Calculated properties

According to r²SCAN+rVV10, SrTe2F10 (C2/c) has a F_vib(50 K) of 48 meV/atom, a F_vib(100 K) of 45 meV/atom, a F_vib(200 K) of 30 meV/atom, a F_vib(298 K) of 6 meV/atom, a F_vib(600 K) of -107 meV/atom and a F_vib(1000 K) of -315 meV/atom.